DFT results

formula & space group & method & remark & result \\
\hline
VNaK3Cl6 & R-3c & r2SCAN+U+rVV10 & - & critical temperature for antiferromagnetic order 1.6 K; magnetic transition temperature (MFA) 2.4 K; Curie-Weiss temperature θ_CW -1.8 K; magnon energy bandwidth 0.45 meV; spin-wave velocity along the fastest direction 0.33 km s⁻¹; slowest magnon speed 0.18 km s⁻¹ \\
BiCa3Sb & Pmmn & r2SCAN+rVV10 & - & dE_g/dP -54.3 meV/GPa; calculated volume deformation potential of the band gap a_V 1.90 eV; calculated rate of change of the minimum vertical gap with the natural logarithm of volume 1.99 eV; incompressibility K 34.9 GPa \\
Fddd TiSi2(111) on top of P-4m2 AlInP2(100) [zincblende (110)] & - & r2SCAN+rVV10 & this method failed a lab check: work of separation & work of separation 1.23 J m⁻² \\
Sr5O13As3 & P6_3/m & DFT-HSE06 & - & calculated smallest valence-to-conduction band separation at the same k-point 3.57 eV \\